Computed values

crystal  symmetry  system  theory  remark  result
Na8GaAl4HSi6BO26F  P1  (001) surface  r2SCAN  may be polar  surface energy 1.33 J/m^2
Sn15Al32Te16Se  P-4  -  HSEsol  -  net magnetic moment μ 0.00 μ_B/atom
AuMn2C  P63/mmc  neutral N at an interstitial site, simulation box of 32 atoms  r2SCAN  -  maximum host-atom displacement 0.340 angstrom
FeMn2  P-62m  -  r2SCAN  -  mean Bader atomic volume of manganese 13.5 Å3; mean Bader atomic volume of iron 14.8 Å3
BiSnO2Cl  I4mm  -  HSE06  doubtful: it includes the strain energy of another functional's geometry  heat of formation -1.25 eV per atom
PdHgP2O7  C2/c  hole transport  r²SCAN with spin–orbit coupling  The undoped crystal's own electrons and holes change the coefficient by 10 μV/K or more up to 10¹⁸ per cm³ at 900 K, and the second set's often at heavier doping and lower temperature too. Those values hang on the gap, and on giving electrons and holes the same relaxation time. r2SCAN usually makes a gap too narrow. HSE06 gives these bands a gap of 3.38 eV; The holes are so heavy that they may hop rather than move in bands, which the calculation assumes  Seebeck coefficient at 900 K and a carrier concentration of 1e+18 cm⁻³ 818 μV/K; Seebeck coefficient at 900 K and a carrier concentration of 1e+19 cm⁻³ 632 μV/K; Seebeck coefficient at 900 K and a carrier concentration of 1e+20 cm⁻³ 434 μV/K; Seebeck coefficient at 900 K and a carrier concentration of 1e+21 cm⁻³ 233 μV/K
verbeekite (PdSe2)  -  hole transport  r²SCAN with spin–orbit coupling  The undoped crystal's own electrons and holes change the coefficient by 10 μV/K or more up to 10¹⁹ per cm³ at 300 K, up to 10²⁰ at 600 K and up to 10²¹ at 900 K, and the second set's often at heavier doping and lower temperature too. Those values, of which some even have their sign reversed, hang on the gap, and on giving electrons and holes the same relaxation time. r2SCAN usually makes a gap too narrow. HSE06 gives these bands a gap of 0.71 eV  Seebeck coefficient at 900 K and a carrier concentration of 1e+18 cm⁻³ -68 μV/K; Seebeck coefficient at 900 K and a carrier concentration of 1e+19 cm⁻³ -62 μV/K; Seebeck coefficient at 900 K and a carrier concentration of 1e+20 cm⁻³ 14 μV/K; Seebeck coefficient at 900 K and a carrier concentration of 1e+21 cm⁻³ 169 μV/K
Mn2Ca4O7  Cmce  -  HSE06  -  clamped-ion dielectric permittivity ε(∞) 4.06; n 2.02; birefringence magnitude 0.058; sub-bandgap reflectance 0.113; electronic polarizability αe 19.5 Å³ per formula unit
CuHg2BS4  I-4  -  PET-OMat-S (machine-learned potential)  -  compression modulus 70 GPa
C10H5FO3  P-1  -  r²SCAN+rVV10  -  electric field gradient Vzz at F 27.1 ×10²¹ V/m²; fluorine electric field gradient (EFG) asymmetry parameter 0.20
Ca5Si2N6  C2/m  -  r2SCAN  without LO-TO splitting  highest phonon wavenumber at q = 0 (without LO–TO splitting) 846 cm^-1
Al6FeSi2  P-62m  -  r2SCAN  -  shear modulus 64.0 GPa; Young's modulus (Y) 159 GPa; Poisson's ratio 0.24; theoretical density 3.33 g/cm³; bulk modulus −V(∂P/∂V) 101 GPa; universal elastic anisotropy (AU) 0.06
MgS (100) (Fm-3m) on a Si (110) (Fd-3m) substrate, coincidence cell 4  -  -  r²SCAN+rVV10  -  work of separation W_sep 0.623 J/m^2; shortest distance across the interface 2.29 angstrom; interface dipole -2.48 eV
Ta3Se2  I4/mmm  -  r²SCAN+D4  -  shear modulus 42 GPa; Young's modulus (Y) 105 GPa
Sn2Pb4S3Te3  P3m1  -  GW (G₀W₀@HSE06)  -  calculated smallest direct gap 0.631 eV
Ta3B8  P6/mmm  spin-orbit: if heavy  the Boltzmann equation for a metal (on r²SCAN's electron-phonon coupling, with PBEsol's spin-orbit correction)  -  ρph(300 K) 20.19 μΩ cm; electrical resistivity due to phonon scattering at 300 K in the direction of highest conductivity (r²SCAN plus any spin-orbit coupling correction) 14.05 μΩ cm; r2SCAN electrical resistivity anisotropy ratio (max/min, including any SOC correction) 1.84; electron MFP at 300 K (r²SCAN, incl. SOC correction if any) 7.9 nm; Drude relaxation time at 300 K (r2SCAN, with any spin-orbit correction) 11.8 fs; r2SCAN resistivity of a square wire of width 8 nm at 300 K, including any spin-orbit correction 21.5 μΩ cm
chalcopyrite GaSb0.5As0.5  -  -  r²SCAN and r²SCAN+rVV10  -  highest polar longitudinal optical phonon frequency 270 cm^-1
Ti2FeAl2  I41/amd  -  r2SCAN  -  electric field gradient Vzz at Al 2.16 ×10²¹ V/m²; aluminum electric field gradient (EFG) asymmetry parameter 0.70; absolute value of eQV_zz/h at the aluminum nucleus 7.66 MHz; maximum aluminum nuclear quadrupole resonance (NQR) frequency 2.13 MHz
HoHP4O12  P21/c  -  r2SCAN  -  single-crystal elastic constant C11 112 GPa; single-crystal elastic constant C12 12.3 GPa; single-crystal elastic constant C13 25.5 GPa; single-crystal elastic constant C22 76.6 GPa; single-crystal elastic constant C23 15.3 GPa; single-crystal elastic constant C33 69.4 GPa
NiPbC2O6  R-3m  at 5 GPa  PBEsol  -  hole conductivity effective mass (directional harmonic mean) 2.955 m0; maximum site-projected spin moment 1.588 μ_B
Cu4Zn2Pt  I4/mmm  -  PBEsol  -  heat of formation -0.12 eV per atom
CrAlGa2S6  C2/c  -  r2SCAN  -  4s-projected electron count per Ga site in the occupied bands 0.9; occupied Ga 4s band centre relative to the VBM -8.09 eV; 4p-projected electron count per Ga site in the occupied bands 1.7; 3p-projected electron count per Al site in the occupied bands 1.7; 3d-projected electron count per Cr site in the occupied bands 4.7; occupied Cr 3d band centre relative to the VBM -2.30 eV
Ga2Pt3As  Cmcm  -  r2SCAN  -  shortest Pt–As distance 2.52 angstrom; shortest Pt–Ga distance 2.56 angstrom
ordered Mg0.5Hg0.5Te  P3m1  -  GW (G₀W₀@r²SCAN)  -  calculated band gap Eg 1.17 eV
AcInSe3  C2/m  -  r²SCAN+rVV10  -  5s-projected electron count per In site in the occupied bands 1.0; occupied In 5s band centre relative to the VBM -5.98 eV; 5p-projected electron count per In site in the occupied bands 1.6; 6d-projected electron count per Ac site in the occupied bands 1.7; 5f-projected electron count per Ac site in the occupied bands 0.4; occupied Ac 5f band centre relative to the VBM -2.67 eV
YCr0.25Mn0.75O3  Pnma  random solid solution  r²SCAN+U  -  mixing enthalpy ΔH_mix 9.7 meV per atom; regular solution parameter Ω 0.260 eV per shared site; total spin moment per atom 0.75 μ_B/atom; theoretical density 5.64 g/cm³; deviation from Vegard's law, (V − V_Vegard)/V_Vegard -0.2 %
InNb4Ta3  P4/mmm  -  r2SCAN  -  width of the hyperbolic region 0.00 eV; mean interband ε″ (800–2500 nm) 49
Pb4ZrHf3Y4  C2/m  same cell size and shape as Y4Hf3ZrSb4  PET-OMat-S (machine-learned potential)  without LO-TO splitting  highest phonon wavenumber at q = 0 (without LO–TO splitting) 178 cm^-1
PdIrYSi2  I-4m2  -  r2SCAN  -  DOS at the Fermi level 0.47 per eV per atom
Al7InAg8S16  I-4  -  r2SCAN  -  cell volume per atom 21.6 Å³ per atom
AlNi2Y6  Immm  -  r2SCAN  -  shear modulus 26.0 GPa; Young's modulus (Y) 68.1 GPa; Poisson's ratio 0.31; theoretical density 4.98 g/cm³; bulk modulus −V(∂P/∂V) 59.8 GPa; universal elastic anisotropy (AU) 0.20
1T-TiS2  -  -  PBE0  -  calculated Eg^dir 1.78 eV